First-principles data

CdPtPd2 (P4/mmm) / MS-PBEl / unit cell volume: 63.05 Å³ / number of formula units Z: 1 / volume per atom: 15.76 Å³